DFT results

r2SCAN gives Al₃PdY₃Si₂ (P6̄2m) a reflectance (450 nm) of 51 %, a reflectance (550 nm) of 50 %, a reflectance (633 nm) of 51 % and a reflectance (650 nm) of 50 %.

BLYP gives SrBa₄O₅ (I4/m) (remark: doubtful) a mean electron effective mass of 0.53 electron masses.